At the DFT (PBE) level, SrMg2FeH8 [P-3m1] shows a calculated direct band gap of 1.81 eV.
At the PBEsol level, GaN: GaN with 1 C, 1 Mg and 1 H added, and 1 Ga and 1 N removed, in charge state −1, structure 3ad5d5 shows an energy relative to the initial configuration of -1.43 eV.
According to DFT (r2SCAN), CuMgAuO4 [Imma] has a formation energy per atom of -1.04 eV atom⁻¹.
According to r2SCAN+U, MnF2·H2O [Amm2] has a volume per atom of 10.2 Å³ per atom.
According to r2SCAN+U, NaLiFeO3 [Fdd2] has a formation energy per atom of -1.73 eV atom⁻¹.
According to DFT (r2SCAN), Sc2ZrO5 [P-1] has a static εr of 23.0.
According to Stillinger-Weber (force field), zinc-blende CdTe (uniaxially strained by -3% along [111], zero transverse strain) has a strain energy of 5.115 meV/atom and a uniaxial tensile stress (negative in compression) of -1.604 GPa.
At the DFT (PBEsol) level, ZrRuN [P4/nmm] shows a formation energy per atom of 0.00 eV atom⁻¹.